Experimental results

| formula | unit-cell volume [Å³], experimental |
|---|---|
| K3Sb (Na3As type, P63/mmc, Z = 2) | 336.2 |
| Ag3Yb5 (Cr5B3 type, I4/mcm, Z = 4, X-ray diffraction) | 938.6 |